First-principles data

With AMSET (on r2SCAN's bands), we obtain for Hg6Sb5Br7 (Pa-3, cubic) an electron mobility (μe) in the PD of 7.9 cm²/Vs and a μp in the photodiode of 0.9 cm²/Vs. Calculations on Ti3Nb/a-ZrO2 with r²SCAN (remark: a learned potential made the glass; this method failed a lab check: effective work function on HfO₂) yield an effective workfunction Φ_eff of 3.79 eV. Calculations on TlHgAlCl4 (C2/m, monoclinic) with r2SCAN+rVV10 yield a Bader volume averaged over Tl sites of 31.7 Å3, a Bader volume averaged over Hg sites of 41.5 Å3, a Bader volume averaged over Al sites of 4.5 Å3 and a Bader volume averaged over Cl sites of 35.0 Å3. With r²SCAN, we obtain for NbCoB3 (Cmcm, orthorhombic) a size of the Co NMR quadrupolar coupling CQ of 28.5 MHz and a highest Co NQR frequency of 6.06 MHz. Calculations on ZrAu3 (Pmmn) with r²SCAN yield an rms vibrational amplitude of zirconium along a single axis at T = 0 K of 0.037 Å and an rms vibrational amplitude of gold along a single axis at T = 0 K of 0.033 Å. Calculations on Ba2Ca2Cu3HgO8 (P4/mmm) with r²SCAN yield an abs(m_spin) on Cu (SOC) of 0.47 μB. Calculations on CaY2Sc (P4/mmm, tetragonal) with r²SCAN yield an optical reflectivity R at 450 nm of 50 %, an optical reflectivity R at 550 nm of 55 %, an optical reflectivity R at 633 nm of 60 % and an optical reflectivity R at 650 nm of 59 %. Calculations on ZrTe (P-6m2) with r2SCAN + SOC (remark: The undoped crystal's own electrons and holes change the coefficient by 10 μV/K or more up to 10²⁰ per cm³ at 300 K, up to 10²⁰ at 600 K and up to 10²¹ at 900 K, and the second set's often at heavier doping and lower temperature too. Those values hang on the overlap, and on giving electrons and holes the same relaxation time. r2SCAN can close a real gap. HSE06 gives these bands no gap) yield an electrical conductivity per relaxation time σ/τ of the undoped material at 300 K of 19 ×10¹⁸ per Ω m s, an electrical conductivity per relaxation time σ/τ of the undoped material at 600 K of 24 ×10¹⁸ per Ω m s and an electrical conductivity per relaxation time σ/τ of the undoped material at 900 K of 31 ×10¹⁸ per Ω m s. Calculations on TaNi (Pm-3m) with HISS (remark: without LO-TO splitting) yield a highest optical phonon frequency at Γ of 32 1/cm. Calculations on SrCuTeF (P4/nmm, tetragonal) with r²SCAN yield a dNN(Sr–F) of 2.51 Å and a dNN(Cu–Te) of 2.66 Å. With r2SCAN+rVV10, we obtain for a two-dimensional crystal of Hf2Zr3S7Se3 (Cm, monoclinic) (1-layer slab) a cleaving energy of 0.29 J m-2. With r2SCAN+U, we obtain for AcWO4 (C2/c, monoclinic) a hole eff. mass (2° from a) of 2.7 m_e and a mh at 2° to the (001) plane normal of 35 m_e.